Computed values

Formula & Space group & System & Method & Remark & Defect formation energy with E$_{F}$ halfway between the VBM and CBM [eV] \\
\hline
Sn$_{2}$RuNiNb$_{2}$ & I$\bar{4}$2d, No. 122 & gallium dopant on a tin site (GaSn), at the defect's most favorable μ limit & r2SCAN with HSE06 band edges & - & 0.95 \\
LiZn(CO$_{3}$)(OH) & Pmn2$_{1}$, No. 31 & aluminum dopant on a zinc site (AlZn), at the defect's most favorable μ limit & r2SCAN with HSE06 band edges & further charges may be stable & 1.25 \\